Simulation summary

| compound | space group | functional | result |
|---|---|---|---|
| hexagonal Fe6InSi | P-6m2 | r2SCAN-L | unit cell volume 100.7 Å³; number of formula units Z 1 |
| tetragonal Zr3In2Ga | P4/mmm | r²SCAN | unit cell volume (Z = 1) 125.1 Å³ |
| monoclinic Y2HfZrN2O4 | C2 | r²SCAN | unit cell volume 263.8 Å³; number of formula units Z 2 |
| hexagonal PbTaSe2 | P-6m2 | revPBE | unit cell volume (4 atoms) 102.1 Å³; volume per atom 25.52 Å³ |